Calculated properties

When RbLiCu2(SO4)2(OH)·H2O (Cm) is calculated with r2SCAN+U, the Rb-site Vzz is 1.45 ×10²¹ V/m², the (Vxx − Vyy)/Vzz at the Rb site is 0.66, the unsigned quadrupole coupling constant (QCC) of Rb is 4.68 MHz, the highest-frequency Rb NQR line is 2.50 MHz, the Li-site Vzz is -0.155 ×10²¹ V/m² and the (Vxx − Vyy)/Vzz at the Li site is 0.81. We ran r2SCAN+rVV10 on Cs2 Dy2 S1 Se3 (No. 156) and found that its S-site Vzz is -0.75 ×10²¹ V/m², its (Vxx − Vyy)/Vzz at the S site is 0.00, its unsigned quadrupole coupling constant (QCC) of S is 1.25 MHz and its highest-frequency S NQR line is 0.626 MHz. When Ba1 Sn5 (No. 191) is calculated with r2SCAN meta-GGA, the Ba-site Vzz is -4.88 ×10²¹ V/m², the (Vxx − Vyy)/Vzz at the Ba site is 0.00, the unsigned quadrupole coupling constant (QCC) of Ba is 27.8 MHz and the highest-frequency Ba NQR line is 13.9 MHz. We ran r2SCAN+rVV10 on Ba1 La1 Se4 Sr2 (No. 10) and found that its Ba-site Vzz is -2.07 ×10²¹ V/m², its (Vxx − Vyy)/Vzz at the Ba site is 0.09, its unsigned quadrupole coupling constant (QCC) of Ba is 11.8 MHz, its highest-frequency Ba NQR line is 5.91 MHz, its La-site Vzz is -1.55 ×10²¹ V/m² and its (Vxx − Vyy)/Vzz at the La site is 0.47.